{"compound": "Hf3Ge2", "space_group": "P4/mbm, tetragonal", "method": "r2SCAN", "unit cell volume (10 atoms) [Å³]": 187.8}
{"compound": "Sc2GaSn3", "space_group": "Amm2", "method": "r2SCAN", "unit cell volume (12 atoms) [Å³]": 266.5}
{"compound": "post-perovskite CaIrO3", "method": "HSE06", "unit cell volume [Å³]": 225.2, "number of formula units Z": 4, "volume per atom [Å³]": 11.26}
{"compound": "CdHgTe2", "space_group": "P3m1, trigonal", "method": "LDA", "unit cell volume [Å³]": 135.1, "number of formula units Z": 1, "volume per atom [Å³]": 33.77}
{"compound": "AgAlSe2", "space_group": "P-4m2, tetragonal", "method": "PBEsol+D3(BJ)", "unit cell volume [Å³]": 93.42, "number of atoms in the cell": 4}
{"compound": "LuWN2", "space_group": "P63/mmc, hexagonal", "method": "r2SCAN", "unit cell volume [Å³]": 89.92, "number of atoms in the cell": 8, "volume per atom [Å³]": 11.24}
{"compound": "TiSiO4", "space_group": "P21/c, monoclinic", "method": "r2SCAN", "unit cell volume [Å³]": 108.4, "number of atoms in the cell": 12, "volume per atom [Å³]": 9.032}
{"compound": "Pd4Al3Ga", "space_group": "Im-3m", "method": "MS-PBEl", "unit cell volume [Å³]": 227.7, "number of atoms in the cell": 16}
{"compound": "antifluorite Li2Te", "method": "PBEsol+D3(BJ)", "unit cell volume [Å³]": 253.4, "number of formula units Z": 4, "volume per atom [Å³]": 21.12}
{"compound": "RbPb2UBr8", "space_group": "P2/m, monoclinic", "method": "r²SCAN+U", "unit cell volume [Å³]": 471.6, "number of formula units Z": 1, "volume per atom [Å³]": 39.30}
{"compound": "La4Ni3PtO10", "space_group": "P-1, triclinic", "method": "PBEsol", "remark": "doubtful", "unit cell volume (18 atoms) [Å³]": 225.8}
{"compound": "Na4RuH6", "space_group": "P4/mnc, tetragonal", "method": "r²SCAN+rVV10", "unit cell volume [Å³]": 286.0, "number of atoms in the cell": 22}
{"compound": "NbVAu10", "space_group": "C2/m, monoclinic", "method": "r2SCAN", "remark": "not the ground state", "unit cell volume (Z = 2) [Å³]": 419.4, "volume per atom [Å³]": 17.48}
{"compound": "InGa3TeSeS2", "space_group": "Cm, monoclinic", "method": "HSE06+D3(BJ)", "unit cell volume [Å³]": 400.1, "number of atoms in the cell": 16, "volume per atom [Å³]": 25.01}
{"compound": "HfZrTa2O8", "space_group": "Pmmm, orthorhombic", "method": "r2SCAN", "unit cell volume (12 atoms) [Å³]": 147.2}
{"compound": "Hf4IrAg", "space_group": "P4/mmm, tetragonal", "method": "PBEsol", "unit cell volume [Å³]": 115.1, "number of formula units Z": 1, "volume per atom [Å³]": 19.19}
{"compound": "Sc2V2O7", "space_group": "C2/m", "method": "r²SCAN+U", "unit cell volume (44 atoms) [Å³]": 560.6}
{"compound": "Mg4S2SeTe", "space_group": "I-42m", "method": "r2SCAN", "unit cell volume [Å³]": 416.7, "number of formula units Z": 2}
{"compound": "Sc5Ru3", "space_group": "P63/mcm", "method": "PBE", "unit cell volume (16 atoms) [Å³]": 304.9}
{"compound": "Zr10GeBi6", "space_group": "P-31m, trigonal", "method": "r2SCAN", "unit cell volume (Z = 1) [Å³]": 391.3}
{"compound": "LuNi4P2", "space_group": "P42/mnm, tetragonal", "method": "MACE-MPA-0 (machine-learned potential)", "unit cell volume (14 atoms) [Å³]": 177.3}
{"compound": "RhBi3", "space_group": "Im-3, cubic", "method": "r²SCAN+rVV10", "unit cell volume (Z = 8) [Å³]": 899.8, "volume per atom [Å³]": 28.12}
{"compound": "Sn3VO5", "space_group": "Pmmn, orthorhombic", "method": "r2SCAN", "unit cell volume [Å³]": 276.1, "number of formula units Z": 2}
{"compound": "Hg2WS2", "space_group": "P3m1, trigonal", "method": "r²SCAN+rVV10", "unit cell volume [Å³]": 106.3, "number of atoms in the cell": 5, "volume per atom [Å³]": 21.26}